Calculated properties

crystal & symmetry & theory & shear modulus [GPa] & Young's modulus [GPa] & Poisson ratio & density [g/cm³] & hydrostatic bulk modulus [GPa] & universal anisotropy index & measured \\
\hline
alpha-ZnP2O6 & C2/c & r²SCAN & 45.4 & 116 & 0.28 & 3.63 & 83.9 & 0.81 & ZnP2O6 (amorphous): density = 2.88 g/cm³ (melt-quenched glass) \\